DFT results

At the r2SCAN+U level, the sodium cerium vanadium oxide Na2CeVO4 in No. 10 shows a Neel temperature of 40 K, a mean field temperature of 68 K, a Curie Weiss temperature of 48 K, a magnon bandwidth of 22 meV, a fastest magnon speed of 3.5 km/s and a slowest magnon speed of 0.19 km/s.

At the r²SCAN level, the vanadium telluride V9Te8 in No. 1 shows a Neel temperature of 512 K, a mean field temperature of 1510 K, a fastest magnon speed of 50 km/s and a slowest magnon speed of 33 km/s.

According to r2SCAN+U+rVV10, the cesium cobalt manganese chloride CsCoMnCl6 in No. 5 has a Neel temperature of 4.3 K, a mean field temperature of 24 K, a Curie Weiss temperature of -3.9 K, a magnon bandwidth of 3.3 meV and a fastest magnon speed of 0.67 km/s.

At the r²SCAN level, the Ti-Nb-Sn compound TiNb5Sn2 in No. 115 shows a Neel temperature of 41 K, a mean field temperature of 56 K and a magnon bandwidth of 27 meV.

According to r²SCAN, the lanthanum actinium copper oxide LaAcCuO4 in No. 107 has a Neel temperature of 244 K, a mean field temperature of 454 K, a Curie Weiss temperature of -214 K, a magnon bandwidth of 485 meV and a fastest magnon speed of 160 km/s.

According to r2SCAN+U, ZnVO3 in Pnma has a Neel temperature of 86 K, a mean field temperature of 127 K, a Curie Weiss temperature of 33 K, a magnon bandwidth of 110 meV, a fastest magnon speed of 14 km/s and a slowest magnon speed of 11 km/s.

According to r2SCAN+U, CuPdTeO6 in C2/c has a Neel temperature of 8.4 K, a mean field temperature of 14 K, a Curie Weiss temperature of -8.8 K, a magnon bandwidth of 9.1 meV, a fastest magnon speed of 5.5 km/s and a slowest magnon speed of 1.1 km/s.

According to r2SCAN+rVV10, C5H6CoO4 in No. 13 has a Neel temperature of 11 K, a mean field temperature of 24 K, a Curie Weiss temperature of -24 K, a magnon bandwidth of 4.1 meV, a fastest magnon speed of 2.4 km/s and a slowest magnon speed of 0.44 km/s.

As measured, NiS (P63/mmc) has a Néel temperature of 260 K (NiAs type, first-order transition) and a Curie-Weiss temperature of -3000 K (β, NiAs type, powder, approximate, fit 300-750 K, magnetic susceptibility). At the r²SCAN level, NiAs-type nickel monosulfide shows a Neel temperature of 663 K, a mean field temperature of 777 K, a Curie Weiss temperature of -509 K, a magnon bandwidth of 321 meV, a fastest magnon speed of 110 km/s and a slowest magnon speed of 82 km/s.

According to r²SCAN, the V-Fe compound V7Fe in No. 139 has a Neel temperature of 134 K, a mean field temperature of 242 K, a Curie Weiss temperature of -504 K, a magnon bandwidth of 200 meV and a fastest magnon speed of 43 km/s.

At the r²SCAN level, the gadolinium bismuth oxide GdBiO3 in No. 148 shows a Neel temperature of 5.6 K, a mean field temperature of 12 K, a Curie Weiss temperature of -11 K, a magnon bandwidth of 0.86 meV, a fastest magnon speed of 0.32 km/s and a slowest magnon speed of 0.08 km/s.

According to r2SCAN+U+rVV10, Fe3Cl8 in C2/m has a Neel temperature of 79 K, a mean field temperature of 172 K, a Curie Weiss temperature of -49 K, a magnon bandwidth of 30 meV, a fastest magnon speed of 6.9 km/s and a slowest magnon speed of 2.2 km/s.

According to r2SCAN+U+rVV10, the thallium manganese palladium bromide Tl2MnPdBr6 in No. 12 has a Neel temperature of 9.1 K, a mean field temperature of 14 K, a Curie Weiss temperature of -7.0 K, a magnon bandwidth of 1.8 meV, a fastest magnon speed of 0.76 km/s and a slowest magnon speed of 0.59 km/s.

At the r2SCAN+U level, CeNi(BO3)2 in R-3 shows a Neel temperature of 3.2 K, a mean field temperature of 4.5 K, a Curie Weiss temperature of -0.30 K, a magnon bandwidth of 2.1 meV, a fastest magnon speed of 0.62 km/s and a slowest magnon speed of 0.38 km/s.

According to r²SCAN, MnGeOTe in P21/m has a Neel temperature of 252 K, a magnon bandwidth of 47 meV, a fastest magnon speed of 23 km/s and a slowest magnon speed of 6.4 km/s.

At the r2SCAN+U level, the radium lanthanum manganese oxide Ra2La2Mn4O11 in No. 65 shows a Neel temperature of 169 K, a mean field temperature of 297 K, a Curie Weiss temperature of 226 K, a magnon bandwidth of 72 meV, a fastest magnon speed of 5.3 km/s and a slowest magnon speed of 2.0 km/s.